DFT results

1. AlN in Fm-3m, -3% biaxial strain in the (110) plane: G0W0+BSE n(589 nm) with excitonic effects 2.316; vs measured: unstrained AlN (P63mc): refractive index = 2.15 (at 413.3 nm)